First-principles data

With r2SCAN, we obtain for hexagonal YZnAl (P-6m2, #187) a daylight through a 10 nm film of 41 %, a width of hyperbolic range of 0.00 eV and a mean interband ε2 from 800 to 2500 nm of 23.
Calculations on hexagonal Zr4Al3C6 (P6_3/mmc, #194) with r2SCAN yield a daylight through a 10 nm film of 36 %, a width of hyperbolic range of 0.53 eV and a mean interband ε2 from 800 to 2500 nm of 9.7.
Calculations on HfZr2N3 (Immm) with r2SCAN yield a daylight through a 10 nm film of 62 %, a width of hyperbolic range of 0.00 eV and a mean interband ε2 from 800 to 2500 nm of 19.
Calculations on trigonal La2NF2 (P-3m1, #164) with r²SCAN+rVV10 yield a daylight through a 10 nm film of 84 %, a width of hyperbolic range of 1.11 eV and a mean interband ε2 from 800 to 2500 nm of 2.2.
With r2SCAN, we obtain for KMo3Se3 (P63/m) a daylight through a 10 nm film of 38 %, a width of hyperbolic range of 0.44 eV and a mean interband ε2 from 800 to 2500 nm of 0.39.
Calculations on orthorhombic Rb2ScSe3 (Cmcm, #63) with r²SCAN+rVV10 yield a daylight through a 10 nm film of 92 %, a width of hyperbolic range of 1.96 eV and a mean interband ε2 from 800 to 2500 nm of 0.14.
Calculations on orthorhombic Ba2IrO3 (Immm, #71) with r2SCAN yield a daylight through a 10 nm film of 80 %, a width of hyperbolic range of 1.97 eV and a mean interband ε2 from 800 to 2500 nm of 0.36.
Calculations on hexagonal K2Ag (P6/mmm, #191) with r2SCAN yield a daylight through a 10 nm film of 53 %, a width of hyperbolic range of 0.14 eV and a mean interband ε2 from 800 to 2500 nm of 9.2.
With r2SCAN, we obtain for hexagonal InMo3Se3 (P6_3/m, #176) a daylight through a 10 nm film of 22 %, a width of hyperbolic range of 0.35 eV and a mean interband ε2 from 800 to 2500 nm of 0.98.
Calculations on orthorhombic Na2PdBr5 (Cmcm, #63) with r²SCAN+rVV10 yield a daylight through a 10 nm film of 65 %, a width of hyperbolic range of 1.51 eV and a mean interband ε2 from 800 to 2500 nm of 0.75.
Calculations on tetragonal CaAgBi2 (P4/nmm, #129) with r²SCAN+rVV10 yield a daylight through a 10 nm film of 58 %, a width of hyperbolic range of 0.00 eV and a mean interband ε2 from 800 to 2500 nm of 44.
With r2SCAN, we obtain for Sc4HfPt5 (P4/mmm) a daylight through a 10 nm film of 57 %, a width of hyperbolic range of 0.00 eV and a mean interband ε2 from 800 to 2500 nm of 9.6.
Calculations on monoclinic GaSnS3 (P2_1, #4) with r²SCAN+rVV10 yield a daylight through a 10 nm film of 62 %, a width of hyperbolic range of 0.47 eV and a mean interband ε2 from 800 to 2500 nm of 4.4.